Calculated properties

| Formula | Symmetry | Method | Spin contribution to the Ti magnetic moment [Bohr magnetons] |
|---|---|---|---|
| γ-TiAl | No. 123 | revPBE+D3 | 0.00 |